First-principles data

Mn2RhI6 [C2/m] by r²SCAN+U+rVV10 → electron effective mass parallel to the layers 4.0 m_0, density-of-states mass of conduction electrons 6.7 m_0, conduction band effective density of states N_c at room temperature 4.3e+20 per cm³, energy separation to the next conduction band of the same spin 0.37 eV, hole effective mass 1.2 m_0, hole eff. mass (in-plane) 0.79 m_0
monoclinic C10H14CrN2NaO8 [C2/c] by r²SCAN+rVV10 → electron effective mass parallel to the layers 43 m_0, density-of-states mass of conduction electrons 10 m_0, conduction band effective density of states N_c at room temperature 8.4e+20 per cm³, energy separation to the next conduction band of the same spin 0.00 eV, energy of the opposite-spin conduction band minimum above the CBM 0.07 eV, valence band DOS mass 15 m_0
orthorhombic C7H6NNaO3S2 [P212121] by r²SCAN+rVV10 → electron effective mass parallel to the layers 4.5 m_0, density-of-states mass of conduction electrons 5.8 m_0, conduction band effective density of states N_c at room temperature 3.5e+20 per cm³, CB1–CB2 separation 0.00 eV, hole effective mass 16 m_0, hole eff. mass (in-plane) 11 m_0
monoclinic AlS [C2/m] by r²SCAN+rVV10 → electron effective mass parallel to the layers 0.63 m_0, density-of-states mass of conduction electrons 2.3 m_0, conduction band effective density of states N_c at room temperature 8.8e+19 per cm³, CB1–CB2 separation 1.06 eV, hole effective mass 0.55 m_0, hole eff. mass (in-plane) 0.40 m_0